crystal; symmetry; method; result
ScAl2Sn; I4/mmm; r²SCAN; "Sc 3d PDOS at E_F (states/eV/Sc atom) 0.58; Al 3p PDOS at E_F (states/eV/Al atom) 0.19; Sn 5s PDOS at E_F (states/eV/Sn atom) 0.031; Sn 5p PDOS at E_F (states/eV/Sn atom) 0.15"
CuMnFeTe3; P21/m; r²SCAN+rVV10; "Cu 3d PDOS at E_F (states/eV/Cu atom) 0.23; Mn 3d PDOS at E_F (states/eV/Mn atom) 0.22; Fe 3d PDOS at E_F (states/eV/Fe atom) 0.30; Te 5s PDOS at E_F (states/eV/Te atom) 0.005; Te 5p PDOS at E_F (states/eV/Te atom) 0.39"
Al6CoLa; P4/mmm; r²SCAN; "La 5d PDOS at E_F (states/eV/La atom) 0.42; La 4f PDOS at E_F (states/eV/La atom) 0.10; Co 3d PDOS at E_F (states/eV/Co atom) 0.74; Al 3p PDOS at E_F (states/eV/Al atom) 0.27"
ScMgAg4; Cmmm; r²SCAN; "Sc 3d PDOS at E_F (states/eV/Sc atom) 1.34; Ag 4d PDOS at E_F (states/eV/Ag atom) 0.037"
ordered Hf0.2Ti0.8Zn; P4/mmm; r²SCAN; "Hf 5d PDOS at E_F (states/eV/Hf atom) 0.36; Ti 3d PDOS at E_F (states/eV/Ti atom) 0.44; Zn 3d PDOS at E_F (states/eV/Zn atom) 0.007"
Ir4Si10Y5; P4/mbm; r²SCAN; "Y 4d PDOS at E_F (states/eV/Y atom) 0.46; Ir 5d PDOS at E_F (states/eV/Ir atom) 0.33; Si 3p PDOS at E_F (states/eV/Si atom) 0.23"
InNSnY4; Cmcm; r²SCAN; "Y 4d PDOS at E_F (states/eV/Y atom) 0.15; In 5s PDOS at E_F (states/eV/In atom) 0.005; In 5p PDOS at E_F (states/eV/In atom) 0.070; Sn 5s PDOS at E_F (states/eV/Sn atom) 0.004; Sn 5p PDOS at E_F (states/eV/Sn atom) 0.026; N 2p PDOS at E_F (states/eV/N atom) 0.007"
Ta4SiP; P4/mcc; r²SCAN; "Ta 5d PDOS at E_F (states/eV/Ta atom) 0.76; Si 3p PDOS at E_F (states/eV/Si atom) 0.074; P 3p PDOS at E_F (states/eV/P atom) 0.080"